First-principles data

Compound	Space group	Functional	Result
Rb2CdU2Se6	C2/m	r2SCAN+rVV10	unit cell volume (22 atoms) 714.8 Å³; volume per atom 32.49 Å³
CaMgBe$_{4}$N$_{4}$	P$\bar{3}$m1	DFT (r2SCAN)	unit cell volume (10 atoms) 83.10 Å³
Nb$_{2}$Ni$_{9}$Al	P4/mmm	DFT (r2SCAN)	unit cell volume 140.4 Å³; number of atoms in the cell 12
alpha-germanium telluride	R3m	DFT (r2SCAN)	unit cell volume (hexagonal axes) 167.9 Å³; number of formula units Z 3
Sr$_{4}$Te$_{3}$	R$\bar{3}$m	GAM	unit cell volume (hexagonal axes, Z = 3) 910.2 Å³; volume per atom 43.34 Å³
Hg$_{3}$Se$_{2}$S	Cc	hybrid DFT (HSE06)	unit cell volume 678.0 Å³; number of formula units Z 4
Sr$_{2}$HgGe	Fm$\bar{3}$m	PET-OMAD-S (machine-learned potential)	unit cell volume (Z = 4) 458.1 Å³; volume per atom 28.63 Å³
Na$_{3}$Ca$_{2}$TaO$_{6}$	C2/m	DFT (r2SCAN)	unit cell volume 307.2 Å³; number of formula units Z 2
Hf2RuC	P63/mmc	DFT (r2SCAN)	unit cell volume (Z = 2) 120.8 Å³; volume per atom 15.10 Å³
InGa2AlSe4	P3m1	vdW-DF-cx	unit cell volume 410.9 Å³; number of atoms in the cell 16; volume per atom 25.68 Å³
Mo$_{3}$GeSi$_{2}$	P4/mmm	DFT-PBEsol	unit cell volume 84.68 Å³; number of formula units Z 1
HoAs	Fm-3m	MACE-MPA-0 (machine-learned potential)	unit cell volume 194.9 Å³; number of atoms in the cell 8
Ca$_{2}$HgGa	Fm$\bar{3}$m	DFT (r2SCAN)	unit cell volume (Z = 4) 407.8 Å³
KBa$_{2}$PCl$_{2}$	P$\bar{6}$m2	PET-OMat-S (machine-learned potential)	unit cell volume 213.7 Å³; number of formula units Z 1; volume per atom 35.61 Å³
Zn2SSe	P3m1	DFT (r2SCAN)	unit cell volume (4 atoms) 84.47 Å³; volume per atom 21.12 Å³
AgMgGaTe$_{3}$	P$\bar{4}$	HSEsol	unit cell volume 738.5 Å³; number of atoms in the cell 24; volume per atom 30.77 Å³
D022 NbPd$_{3}$	-	TPSS	unit cell volume 122.2 Å³; number of formula units Z 2
NaSnP	R3m	r2SCAN+rVV10	unit cell volume (hexagonal axes) 228.1 Å³; number of formula units Z 3
TiV$_{2}$B$_{6}$	R$\bar{3}$m	DFT-PBE	unit cell volume (hexagonal axes) 217.9 Å³; number of atoms in the cell 27
Ta$_{2}$Co$_{2}$Ir$_{3}$Rh	Fmmm	hybrid DFT (HSE06)	unit cell volume 437.9 Å³; number of formula units Z 4
CuZn2Al6	P-62m	DFT-PBEsol	unit cell volume 137.1 Å³; number of atoms in the cell 9
In$_{2}$GeS	R$\bar{3}$m	r2SCAN-L	unit cell volume (hexagonal axes, Z = 3) 274.0 Å³
Ti$_{3}$Te$_{4}$	C2/m	r2SCAN+rVV10	unit cell volume 344.7 Å³; number of atoms in the cell 14
Cu$_{2}$MgSnS$_{2}$Se$_{2}$	C2	DFT-PBEsol	unit cell volume 349.5 Å³; number of atoms in the cell 16